Computed values

crystal & space group & case & functional & remark & result \\
\hline
TiMg$_6$O$_8$ & Fm-3m & missing magnesium atom & r2SCAN with HSE06 band edges & - & ZPL (e⁻ capture at q = -1) 3.62 eV; reorganization energy for electron capture by the q = -1 defect 1.43 eV; mean phonon energy E$_{ph}$ for capture of an electron by the -1 charge state 65 meV; lower bound on the Huang–Rhys factor S for electron capture in charge state -1 21.8; classical ΔE$_b$ for nonradiative electron capture at charge -1 0.84 eV; PL peak position for radiative electron capture by the -1 charge state 2.19 eV \\
SrCaF4 & R-3m & O on F's site, site 6c at 0 0 0.38 & r2SCAN with HSE06 band edges & - & ZPL (e⁻ capture at q = 0) 4.99 eV; reorganization energy for electron capture by the q = 0 defect 1.82 eV; mean phonon energy E$_{ph}$ for capture of an electron by the 0 charge state 38 meV; lower bound on the Huang–Rhys factor S for electron capture in charge state 0 48.5; PL peak position for radiative electron capture by the 0 charge state 3.16 eV \\
CdYCsSe$_3$ & Cmcm & missing cesium atom & r2SCAN+rVV10 with HSE06 band edges & further charges may be stable & ZPL (e⁻ capture at q = 0) 2.66 eV; reorganization energy for electron capture by the q = 0 defect 0.90 eV; mean phonon energy E$_{ph}$ for capture of an electron by the 0 charge state 16 meV; lower bound on the Huang–Rhys factor S for electron capture in charge state 0 54.8; classical ΔE$_b$ for nonradiative electron capture at charge 0 0.86 eV; PL peak position for radiative electron capture by the 0 charge state 1.76 eV \\
luzonite-type Ga$_3$InN$_4$ & - & nitrogen-on-indium antisite & r2SCAN with HSE06 band edges & further charges may be stable & ZPL (e⁻ capture at q = +2) 1.47 eV; reorganization energy for electron capture by the q = +2 defect 1.76 eV; mean phonon energy E$_{ph}$ for capture of an electron by the +2 charge state 14 meV; lower bound on the Huang–Rhys factor S for electron capture in charge state +2 124.8; classical ΔE$_b$ for nonradiative electron capture at charge +2 0.01 eV \\